DFT results

| formula | symmetry | theory | remark | result |
|---|---|---|---|---|
| sodium antimonite | C2/c, monoclinic | HSE06 | - | total magnetic moment 0.00 μB/formula unit |
| Mn2SnS4 | Cmmm, orthorhombic | PBEsol | - | magnetic moment 0.00 μB/formula unit |
| Na3Ca3AlSb4 | P6_3mc, hexagonal | HSE06+D3 | - | total magnetic moment 0.00 μB per formula unit |
| Li5CuO2S | P4/mmm, tetragonal | r²SCAN | - | magnetic moment 0.00 μB per formula unit |
| shandite Co3In2S2 | - | r²SCAN | - | net magnetic moment 0.00 μB/formula unit |
| Tl2BaTcI8 | P-1, triclinic | r2SCAN+rVV10 | - | magnetic moment 0.00 μB/formula unit |
| CsCd4Sb3 | P4/mmm, tetragonal | r²SCAN | - | total spin moment 0.00 μB/formula unit |
| Ni3Mo5Cl24 | P-31m, trigonal | r2SCAN+U+rVV10 | the magnetic order is undecided | magnetic moment 12.00 μB/formula unit |
| SmFe2C2 | I4/mmm, tetragonal | optB86b-vdW+U+SOC | another spin order may be lower | total magnetic moment 5.31 μB per formula unit |
| CoPd | Pnma | PBE | - | net magnetic moment 2.3 μB per formula unit |
| Cu4O(AsO4)2 | P-1 | r²SCAN | - | total spin moment per formula unit 0.00 μB |
| SmSnO | P4/nmm, tetragonal | HSE06 | another spin order may be lower | magnetic moment per formula unit 5.05 μB |
| NaCeP2Se6 | P2_1/c, monoclinic | PBEsol | - | total magnetic moment 1.0 μB per formula unit |
| CuTaSe2 | P6_3mc, hexagonal | r²SCAN | - | total spin moment 0.00 μB per formula unit |
| Sc2ZrFeCu2Al3 | Amm2, orthorhombic | r²SCAN | - | total spin moment 0.00 μB per formula unit |
| Na3Ag(PO4)2 | C2/m, monoclinic | r²SCAN | - | total magnetic moment 0.00 μB per formula unit |
| CdNi4O5 | P4/nmm | r2SCAN+U | - | magnetic moment per formula unit 0.00 μB |
| Ba3GaSiH5 | R3m | r²SCAN | - | magnetic moment 0.00 μB per formula unit |
| Mn9Co2ZnO16 | C2, monoclinic | r²SCAN | another spin order may be lower | net magnetic moment 1.01 μB/formula unit |
| Co2AlNi | Pmmm, orthorhombic | PBEsol | another spin order may be lower | magnetic moment per formula unit 2.75 μB |
| Co4Cu3 | P3m1 | PBEsol | another spin order may be lower | total magnetic moment 6.15 μB/formula unit |
| YFe2S3 | P-3m1 | LDA | not the ground state | total spin moment 6.89 μB per formula unit |
| Nb6Co16Si7 | Fm-3m | r²SCAN | - | magnetic moment 0.00 μB per formula unit |
| InAlSnO4 | P2_1/c, monoclinic | r2SCAN+rVV10 | - | magnetic moment per formula unit 0.00 μB |
| TiYAl2O6 | P-3m1, trigonal | PBE | another spin order may be lower | total magnetic moment 1.0 μB per formula unit |
| Hf2MoTl | P4/mmm | r²SCAN | - | magnetic moment per formula unit 0.00 μB |
| ZnRh2Se4 | Fd-3m | r²SCAN | - | total magnetic moment 0.00 μB per formula unit |
| YFeNi2Pt2 | Amm2 | LDA | another spin order may be lower | magnetic moment 3.17 μB per formula unit |
| InGa2Se3 | Cm, monoclinic | r2SCAN+rVV10 | - | magnetic moment 0.00 μB/formula unit |
| CePd2Ga3 | P6/mmm | r2SCAN+rVV10 | the magnetic order is undecided | net magnetic moment 0.00 μB/formula unit |
| HfGeTe3 | C2/m, monoclinic | r2SCAN+rVV10 | - | magnetic moment per formula unit 0.00 μB |
| Ca2ThIr2 | I4/mmm, tetragonal | r²SCAN | - | net magnetic moment 0.00 μB/formula unit |